DFT results

- tetragonal Li3Ba5Ag2Te5F5 (P-4m2, tetragonal): HSE06 total spin moment per formula unit 0.00 μB
- monoclinic VPtSe4 (P2/m, monoclinic): LDA (remark: another spin order may be lower) total spin moment per formula unit 1.17 μB
- trigonal FeCo9Pd2 (P3m1, trigonal): PBEsol (remark: another spin order may be lower) total spin moment per formula unit 18.02 μB
- tetragonal TiCoIrAl (P4mm, tetragonal): LDA total spin moment per formula unit 0.12 μB
- tetragonal BaSrH4 (P4/mmm, tetragonal): r²SCAN total spin moment per formula unit 0.00 μB
- orthorhombic ScPdZn (Cmcm, orthorhombic): r²SCAN total spin moment per formula unit 0.00 μB
- NaSrBi2O6 (Pmc21): PBEsol total spin moment per formula unit 0.00 μB
- Li2La3Al9 (Immm): r²SCAN total spin moment per formula unit 0.00 μB
- monoclinic Sr3N2Te (P2_1/m, monoclinic): r²SCAN total spin moment per formula unit 0.00 μB
- tetragonal Ta4WSi3 (I4/mcm, tetragonal): r²SCAN total spin moment per formula unit 0.00 μB
- monoclinic TlP6Cl (Cm, monoclinic): r2SCAN+rVV10 total spin moment per formula unit 0.00 μB
- rhombohedral Zr2PtAl3 (R-3m, rhombohedral): r²SCAN total spin moment per formula unit 0.00 μB
- tetragonal YPd2Be2 (I4/mmm, tetragonal): r²SCAN total spin moment per formula unit 0.00 μB
- C6Te2F12 (P21/c): r²SCAN total spin moment per formula unit 0.00 μB
- triclinic EuSiSe3 (P-1, triclinic): r2SCAN+rVV10 (remark: the magnetic order is undecided) total spin moment per formula unit 7.0 μB
- InNb6Te8 (P-3): r2SCAN+rVV10 total spin moment per formula unit 0.00 μB
- tetragonal CaTi2Sn2 (P4/nmm, tetragonal): PBE (remark: doubtful; another spin order may be lower) total spin moment per formula unit 2.49 μB
- Heusler Ni2TiGa (Fm-3m): r²SCAN total spin moment per formula unit 0.00 μB
- hexagonal Ru7B3 (P6_3mc, hexagonal): PBEsol total spin moment per formula unit 0.00 μB
- orthorhombic RbNi2P (Pmmn, orthorhombic): PBE total spin moment per formula unit 0.00 μB
- cubic Sc4RhCd (F-43m, cubic): r²SCAN (remark: the magnetic order is undecided) total spin moment per formula unit 0.59 μB
- monoclinic HfZr2VN4 (Cm, monoclinic): HSE06 total spin moment per formula unit 0.00 μB
- triclinic VIBr2 (P-1, triclinic): r2SCAN+U+rVV10 (remark: the magnetic order is undecided) total spin moment per formula unit 2.0 μB
- spinel CdCr2O4 (Fd-3m): r2SCAN+U total spin moment per formula unit 6.00 μB